DFT results

At the WC level, Ta₃V in Fm3̄m, No. 225 (remark: doubtful: it includes the strain energy of another functional's geometry) shows a mixing energy relative to V and Ta in the Im3̄m structure of 48.46 meV atom⁻¹.